Computed values

crystal, symmetry, theory, incompressibility [GPa]
Hf3FeCo2N, F-43m, DFT-r2SCAN, 173